Ni5Cu (P-6m2) was studied in PBEsol+DMFT, where its coefficient of the T-linear term in the electronic heat capacity equals 131.22 mJ/(mol K²).
Ni9ZnSb2 (I4/mmm) (I4/mmm configuration, 56% heteroatomic pairs) was studied in PBEsol+DMFT, where its coefficient of the T-linear term in the electronic heat capacity equals 28.33 mJ/(mol K²).